rhombohedral LaCuO2(01-12) deposited on rhombohedral ScCl3(0001) by r2SCAN+rVV10 → interface separation energy 0.31 J m⁻², shortest interatomic distance across the interface 3.36 Å, interfacial dipole energy -0.28 eV
cubic Xe(100) deposited on rhombohedral FeBO3(10-11) by r2SCAN+rVV10 → interface separation energy 0.19 J m⁻², shortest interatomic distance across the interface 3.14 Å, interfacial dipole energy -0.40 eV
tetragonal TaMoN(001) deposited on orthorhombic OsSb2(101) by r2SCAN+rVV10 (remark: this method failed a lab check: work of separation) → interface separation energy 1.60 J m⁻²
cubic RuAl(111) deposited on trigonal ZrS2(0001) by r2SCAN+rVV10 (remark: this method failed a lab check: work of separation) → interface separation energy 1.99 J m⁻²
R-3m Sb2Te3(0001) on Pmn21 Ag3PS4(010) by r2SCAN+rVV10 → interface separation energy 0.292 J m⁻², shortest interatomic distance across the interface 2.94 Å, interfacial dipole energy -0.458 eV
hexagonal Ti(0001) deposited on cubic GaP(111)B by r2SCAN+rVV10 (remark: this method failed a lab check: work of separation) → interface separation energy 3.93 J m⁻²
cubic ErMg(100) deposited on cubic MgO(100) by r2SCAN+rVV10 (remark: this method failed a lab check: work of separation) → interface separation energy 0.75 J m⁻²
Co(0001)/TiO2(110) (brookite structure) by r2SCAN+rVV10 (remark: this method failed a lab check: a work of adhesion's change between two substrates) → work of interfacial separation per unit area 1.12 J m⁻², effective work of adhesion min(W_sep, 2γ_metal) 1.12 J m⁻², wetting angle θ 124 deg
cubic BAs(111)B deposited on trigonal La2O3(0001) by r2SCAN+rVV10 → interface separation energy 1.29 J m⁻², shortest interatomic distance across the interface 1.34 Å, interfacial dipole energy 1.97 eV
Pm-3m LaPd3(111) on Pnma SrCaGe(100) by r2SCAN+rVV10 (remark: this method failed a lab check: work of separation) → interface separation energy 1.32 J m⁻²
Fm-3m Co2FeAl(110) on Pnma Pd3B(001) by r2SCAN+rVV10 → interface separation energy 3.98 J m⁻², shortest interatomic distance across the interface 1.99 Å, contact potential difference (CPD) -0.11 eV
orthorhombic Co2Si(001) deposited on hexagonal Ca5P3O12F(10-11) by r2SCAN+rVV10 (remark: this method failed a lab check: work of separation) → interface separation energy 0.81 J m⁻²
cubic CdS(110) deposited on tetragonal AlInP2(100) [zincblende (110)] by r2SCAN+rVV10 → interface separation work (W_sep) 1.77 J m⁻², shortest interatomic distance across the interface 2.31 Å, dipole at the interface -0.21 eV
P42/mnm MgF2(101) on P42/mnm SnO2(100), fit 3 by r2SCAN+rVV10 → interface separation energy 1.46 J m⁻², shortest interatomic distance across the interface 1.99 Å, interfacial dipole energy -1.14 eV
Im-3m W(110) on I-42d ZnSnSb2(110) by r2SCAN+rVV10 (remark: this method failed a lab check: work of separation) → interface separation energy 2.48 J m⁻²
Imm2 SrSi6N8(100) on Pm-3m BaZrO3(100) by r2SCAN+rVV10 → interface separation energy 1.90 J m⁻², shortest interatomic distance across the interface 1.62 Å, interfacial dipole energy 1.60 eV